With HSE, we obtain for orthorhombic Ta2CuO6 (space group Pmmm) a high-frequency dielectric constant ε∞ of 4.90, a refr. index of 2.21, a birefringence of 0.136, a sub-bandgap reflectance of 0.143 and an optical polarizability of 14.3 Å³ per formula unit.

Calculations on the (111) surface of Gd2BeSi3 (space group Fmmm) with RPBE yield a DFT-RPBE adsorption energy E_ads of O of -1.60 eV.

With HSE, we obtain for Co5WNb2 (space group Imm2) (remark: doubtful: it includes the strain energy of another functional's geometry) a formation energy of 0.45 eV atom⁻¹.

With r²SCAN, we obtain for Sr2BiV3O11 (space group P-1) a ∂Eg/∂p of 0.5 meV/GPa, a calculated volume deformation potential of the band gap aV of -0.03 eV, a calculated slope of the minimum direct gap vs. ln(V/V0) of -0.04 eV and a bulk modulus of elasticity of 68.8 GPa.

Calculations on free holes in V2Pd3S8 (space group P-3m1) with r2SCAN+SOC (remark: The undoped crystal's own electrons and holes change the coefficient by 10 μV/K or more up to 10¹⁹ per cm³ at 900 K, and the second set's often at heavier doping and lower temperature too. Those values hang on the gap, and on giving electrons and holes the same relaxation time. r2SCAN usually makes a gap too narrow. HSE06 gives these bands a gap of 1.71 eV) yield a Seebeck coefficient α for a doping density of 1e+18/cm³ at 600 K of 756 uV/K, a Seebeck coefficient α for a doping density of 1e+19/cm³ at 600 K of 559 uV/K, a Seebeck coefficient α for a doping density of 1e+20/cm³ at 600 K of 362 uV/K and a Seebeck coefficient α for a doping density of 1e+21/cm³ at 600 K of 174 uV/K.

Calculations on Ga2Ba6NF (space group Fm-3m) with r2SCAN+rVV10 yield a Ba–N nearest-neighbor distance of 2.65 Å, a Ba–F nearest-neighbor distance of 2.81 Å and a Ba–Ga nearest-neighbor distance of 3.87 Å.

With the study of adsorption in HSE06 (starting from r2SCAN's structures), we obtain for the (100) MnPrO4 surface (space group I41/amd) a ΔE_ads(OH) at the HSE06 level of 2.16 eV.

Calculations on Cd3Ag3Y2 (space group R3m) with r²SCAN yield a bandwidth of hyperbolic dispersion of 0.00 eV and an interband ε2 averaged over 800–2500 nm of 30.

Calculations on SiTe2 (space group I-42d) with HSE06+SOC yield a Seebeck coefficient at zero doping and 900 K with 1/τ(E) ∝ DOS(E) of 18 uV/K.

Calculations on S on the O site (SO) in cubic Y2O3 with HSE yield a (2+/4+) level relative to the valence band maximum of 1.04 eV, a (2+/4+) level's depth below the conduction band minimum of 4.61 eV, a (0/2+) level relative to the valence band maximum of 1.74 eV and a (0/2+) level's depth below the conduction band minimum of 3.91 eV.

Calculations on Tm on Sn's site in ZrSnS3 (space group Pnma) (in the growth that favours it most) with r2SCAN+rVV10 with HSE06 band edges (remark: further charges may be stable) yield a ΔEf(q = +1) with the Fermi energy at the VBM of 0.01 eV.

With r2SCAN+rVV10, we obtain for PtSrBa2 (space group Cmmm) an energy above the convex hull of 47 meV/atom, an atomization energy per atom of 3.62 eV atom⁻¹, a volumetric mass density of 4.77 g/cm^3 and an E_form (SOC) of -0.458 eV atom⁻¹.

With r²SCAN, we obtain for SnFeMn (space group Cmcm) a Fe–Sn nearest-neighbor distance of 2.57 Å and a Mn–Fe nearest-neighbor distance of 2.74 Å.

With r2SCAN+rVV10, we obtain for Mn4HTe2Br3 (space group P3m1) a formation energy of -0.64 eV atom⁻¹.

Calculations on CrLi2F6 (space group P21/c) with r2SCAN+U yield a u_rms(F) along a at 298 K of 0.110 Å, an rms displacement u_rms of F along [010] at T = 298 K of 0.110 Å and a square root of the c-axis mean-square displacement (MSD) of F at 298 K of 0.104 Å.

With GGA-PBEsol, we obtain for As substituting for P in Sc8P3S4O (space group R-3m) (1 in 6) a substitutional energy of 0.59 eV.

With r²SCAN, we obtain for In2Y6ON (space group Fm-3m) a wavelength of the dip in reflectivity of 500 nm and a R at the reflectance dip of 50 %.

Calculations on TiNb2Sn (space group P4/mmm) with r²SCAN yield a mean Bader basin volume V_Bader of Ti of 11.9 Å3, a mean Bader basin volume V_Bader of Nb of 18.6 Å3 and a mean Bader basin volume V_Bader of Sn of 24.1 Å3.

With r²SCAN, we obtain for ZnRhNb (space group P-62m) a V/N of 15.0 Å³ per atom.

Calculations on TaUSrO6 (space group P-31c) with r2SCAN+U shifted to the HSE06 gap yield a static refractive index n(0) of 1.96, a high-frequency dielectric constant ε∞ of 3.83, a refractive index at a wavelength of 589 nm of 2.00, an optical anisotropy Δn in the long-wavelength limit of 0.183, a refractive-index anisotropy at 589 nm of 0.201 and an Abbe value of 33.

Calculations on BaAu2GeS4 (space group I222) (at 600 K) with r2SCAN+rVV10 yield a phonon thermal conductivity (κph) of 0.72 W/(m·K), a monoisotopic lattice thermal conductivity of 0.72 W/(m·K), a phonon thermal conductivity κph in grains of size 100 nm of 0.62 W/(m·K), a lattice thermal diffusivity of 0.44 mm²/s, a CV of 1.64 MJ/(m³ K) and a heat-capacity-weighted anharmonic phonon linewidth as a percentage of frequency of 7.7.

With r²SCAN, we obtain for AlBaSiH (space group P3m1) a phonon contribution to the Helmholtz free energy (T = 50 K) of 75 meV/atom, a phonon contribution to the Helmholtz free energy (T = 100 K) of 73 meV/atom, a phonon contribution to the Helmholtz free energy (T = 200 K) of 59 meV/atom, a phonon contribution to the Helmholtz free energy (T = 298 K) of 38 meV/atom, a phonon contribution to the Helmholtz free energy (T = 600 K) of -60 meV/atom and a phonon contribution to the Helmholtz free energy (T = 1000 K) of -244 meV/atom.

Calculations on MnTi2P3O12 (space group R-3c) with r2SCAN+U (remark: has imaginary modes) yield a most negative phonon frequency of -278 cm⁻¹.

Calculations on Sn3Ti2Hf3 (space group P63/mcm) with r²SCAN yield a V/N of 20.4 Å³ per atom.

Calculations on Zn13K (space group Fm-3c) with r²SCAN yield a wavelength of the dip in reflectivity of 470 nm and a R at the reflectance dip of 68 %.

With r2SCAN+rVV10, we obtain for SnGe2Se6 (space group C2/c) a n(Se 4p) per atom summed over filled states of 4.4 and a selenium 4p band centre (filled states only, valence band top at zero) of -2.21 eV.

Calculations on Zn7Au3Ag2 (space group P2/m) with r²SCAN yield an ε″ (interband, 0.5 eV) of 53, an ε″ (interband, 0.75 eV) of 21, an ε″ (interband, 1 eV) of 20, an ε″ (interband, 1.25 eV) of 23, an ε″ (interband, 1.5 eV) of 25 and an ε″ (interband, 2 eV) of 24.

Calculations on InPt2Y6 (space group Immm) with r²SCAN yield an electronic density of states N(EF) with SO coupling of 0.73 per eV per atom.

With r2SCAN+U shifted to the HSE06 gap, we obtain for MnZn2CaF8 (space group I-4) a direct absorption onset at α = 1 μm⁻¹ of 6.80 eV, a calculated absorption onset energy minus bandgap of 1.49 eV, a direct absorption onset at α = 10 μm⁻¹ of 7.75 eV, an absorption coefficient at 589 nm from direct transitions of 0.00 per μm and an ideal solar cell efficiency η (thickness L = 0.5 μm, direct absorption) of 0.0 %.

Calculations on PtCo2Sc3 (space group P4/mmm) with r²SCAN yield a free-carrier plasma frequency of 5.15 eV, an RMS Fermi velocity of 7.12 ×10⁵ m/s, a ρλ of 13.9 ×10⁻¹⁶ Ω m², an ωp,min of 4.57 eV, a maximum plasma frequency of 5.41 eV and a ρ0λ along the best axis of 12.6 ×10⁻¹⁶ Ω m².

Calculations on AgLiB2Te4 (space group I-4) with r²SCAN yield a min. optical phonon freq. at Γ (imag. as negative) of 46.33 cm⁻¹.

Calculations on AlInAu2S2Se2 (space group P1) with TM yield a V/N of 23.4 Å³ per atom.